Q: What does optPBE-vdW give for Au2GaAlSe4 in I-42m?
A: The unit-cell volume (16 atoms) is 411.0 Å³.

Task: estimate the DFT-LDA result for RuAl (ruthenium aluminide) in P2₁3.
Answer: unit-cell volume (8 atoms) 107.4 Å³ and volume per atom 13.43 Å³

Task: estimate the rVV10 result for Sb₂SSe₂ in C2/m.
Answer: unit-cell volume 271.2 Å³ and number of formula units Z 2

Task: estimate the PET-MAD-S 1.6 (machine-learned potential) result for Ir4HgGa3 in P4/mmm.
Answer: unit-cell volume 117.7 Å³ and number of atoms in the cell 8

Q: What does r2SCAN meta-GGA give for AlV3Mo6S18 in P63/mmc?
A: The unit-cell volume (Z = 2) is 989.0 Å³.

Q: What does r2SCAN meta-GGA give for GdNa₂Cl₅ in Pnma?
A: The unit-cell volume is 759.4 Å³ and the number of atoms in the cell is 32.

Task: estimate the PET-OMat-S (machine-learned potential) result for V₃Nb₂TaN₆ in Pm.
Answer: unit-cell volume 118.8 Å³ and number of formula units Z 1

Task: estimate the PET-OMAD-S (machine-learned potential) result for Al₅In₃P₆As₂ in R3m.
Answer: unit-cell volume (hexagonal axes) 1096 Å³ and number of formula units Z 3

Q: What does PET-OMat-S (machine-learned potential) give for cubic sodium sulphide?
A: The unit-cell volume is 283.3 Å³ and the number of formula units Z is 4.

Task: estimate the r2SCAN meta-GGA result for MnVLaB₆ in Imm2.
Answer: unit-cell volume 177.7 Å³, number of formula units Z 2 and volume per atom 9.870 Å³

Q: What does r2SCAN+rVV10 give for AlSb (aluminum antimonide) in I4̄3d?
A: The unit-cell volume is 676.3 Å³, the number of formula units Z is 12 and the volume per atom is 28.18 Å³.

Q: What does SCAN give for rock salt niobium monocarbide in Fm3̄m?
A: The unit-cell volume is 89.55 Å³, the number of atoms in the cell is 8 and the volume per atom is 11.19 Å³.

Q: What does r2SCAN+D3(BJ)-ATM give for Zn₄YSr₃ in P4/mmm?
A: The unit-cell volume is 214.6 Å³ and the number of formula units Z is 1.

Task: estimate the DFT-LDA result for Cr4Ga in I4/m.
Answer: unit-cell volume 113.2 Å³ and number of atoms in the cell 10

Task: estimate the GGA-PBEsol result for VMo₃Hf₂C₆ in P3m1.
Answer: unit-cell volume 126.4 Å³ and number of formula units Z 1

Task: estimate the r2SCAN+rVV10 result for Ga₃ScN₄ in Cm.
Answer: unit-cell volume 192.8 Å³, number of atoms in the cell 16 and volume per atom 12.05 Å³

Q: What does GGA-PBEsol give for CuRuScMg in F4̄3m?
A: The unit-cell volume (Z = 4) is 246.7 Å³.

Task: estimate the r2SCAN meta-GGA result for CuCd2GaS4 in P2.
Answer: unit-cell volume (16 atoms) 349.3 Å³ and volume per atom 21.83 Å³

Q: What does GGA-PBE give for Ni₂PdCo in R3m?
A: The unit-cell volume (hexagonal axes, 12 atoms) is 146.2 Å³.

Q: What does r2SCAN meta-GGA give for Cu2ZnAl2 in Pmmn?
A: The unit-cell volume (10 atoms) is 143.8 Å³.

Task: estimate the AM05 result for hexagonal close-packed vanadium.
Answer: unit-cell volume 26.61 Å³ and number of atoms in the cell 2

Q: What does r2SCAN meta-GGA give for PtPdSe₂ in P4̄m2?
A: The unit-cell volume (Z = 2) is 174.2 Å³.

Task: estimate the GGA-PBEsol result for BaNiF4 in Cmc21.
Answer: unit-cell volume (24 atoms) 342.2 Å³ and volume per atom 14.26 Å³

Task: estimate the GGA-PBE result for Na2Au in I4/mcm.
Answer: unit-cell volume (Z = 4) 309.2 Å³ and volume per atom 25.77 Å³